Calculated properties

According to r2SCAN+U+rVV10, tetragonal Cs₂HgFeBr₆ (space group I4/mmm) has a saturation magnetization of 0.14 T.
According to r2SCAN+rVV10 with HSE06 band edges, antisite Rb on the Ac sublattice (Rb$_{Ac}$) in Rb$_{3}$Ac$_{2}$BiS$_{6}$ (space group C2/m, no. 12) (in the growth limit that most favours this defect) (remark: further charges may be stable) has a defect formation enthalpy with the Fermi energy at midgap of -0.18 eV.